First-principles data

| formula | space group | theory | result |
|---|---|---|---|
| MoRu2Al | P4/mmm | r²SCAN | unit cell volume (4 atoms) 55.73 Å³ |
| Cd6Sn2Se7Te | Pm | PET-OMAD-S (machine-learned potential) | unit-cell volume 381.9 Å³; number of atoms in the cell 16; volume per atom 23.87 Å³ |
| KAg3O2 | P-3m1 | MACE-MPA-0 (machine-learned potential) | unit cell volume 140.9 Å³; number of atoms in the cell 6; volume per atom 23.49 Å³ |
| ThPo | P-6m2, no. 187 | r²SCAN+rVV10 | unit cell volume (2 atoms) 66.76 Å³ |
| Na2Mo2O7 | Cmce | r²SCAN | unit cell volume 1254 Å³; number of formula units Z 8; volume per atom 14.25 Å³ |
| RuPC | Pmm2, no. 25 | PBE | volume of the conventional unit cell 70.66 Å³; number of atoms in the cell 6 |
| LaAgCrO4 | P4/nmm | PBE+U | unit cell volume 193.8 Å³; number of atoms in the cell 14 |
| Ca2CdAsSb | Cmc21 | PBEsol | unit-cell volume (Z = 4) 539.9 Å³ |
| Ba3Mn4Hg2As4 | I4/mmm | r²SCAN | conventional cell volume (26 atoms) 654.9 Å³ |
| MnZr5Sb3 | P-62m, no. 189 | r²SCAN | unit cell volume (Z = 2) 380.9 Å³ |
| Mg5ZnSe3Te3 | P3m1 | BLYP | cell volume V (12 atoms) 377.4 Å³; volume per atom 31.45 Å³ |
| CuPt-ordered GaInSb2 | - | BLYP | volume of the conventional unit cell (hexagonal axes) 428.4 Å³; number of atoms in the cell 12; volume per atom 35.70 Å³ |
| Sr3P2H4 | C2/m, no. 12 | r²SCAN+rVV10 | conventional cell volume 347.4 Å³; number of formula units Z 2; volume per atom 19.30 Å³ |
| SmSF | P4/nmm, no. 129 | r²SCAN | volume of the conventional unit cell (6 atoms) 103.3 Å³ |
| C7H8N4S | P2_1, no. 4 | HSE06+D3(BJ) | unit cell volume 405.4 Å³; number of atoms in the cell 40 |
| AuRbO | Pnma, no. 62 | r²SCAN+rVV10 | unit cell volume 308.6 Å³; number of atoms in the cell 12 |
| Y2CaO4 | Fd-3m, no. 227 | HSE06 | cell volume (Z = 8) 881.4 Å³; volume per atom 15.74 Å³ |
| SiCl3 | C2/m, no. 12 | SevenNet-l3i5+D3(BJ) (machine-learned potential) | unit cell volume 469.7 Å³; number of atoms in the cell 16; volume per atom 29.36 Å³ |
| Pb4Sr | I4/mmm, no. 139 | PET-MAD-S 1.6 (machine-learned potential) | unit cell volume 358.5 Å³; number of atoms in the cell 10 |
| TiAl2PbO6 | P-3m1, no. 164 | LDA | unit-cell volume 108.4 Å³; number of atoms in the cell 10 |
| CrO2 | I-42d, no. 122 | r²SCAN | unit-cell volume (Z = 4) 201.7 Å³ |
| Al4IrCeSi2 | P4/mmm, no. 123 | PET-OMat-S (machine-learned potential) | unit cell volume 145.0 Å³; number of formula units Z 1 |
| LiCuGa2S4 | I-4 | r²SCAN+rVV10 | unit cell volume 302.7 Å³; number of atoms in the cell 16 |
| PbSi3 | P-4m2 | PBE | unit cell volume 100.9 Å³; number of formula units Z 1; volume per atom 25.21 Å³ |